Calculated properties

According to Monte Carlo on r2SCAN's valleys, chalcopyrite magnesium germanium arsenide (bands: r2scan, direction: fastest, kelvin: 600, field: 100, length: 50) has a MC-simulated electron mobility μn along the applied field at T = 600 K of 750 cm² V⁻¹ s⁻¹.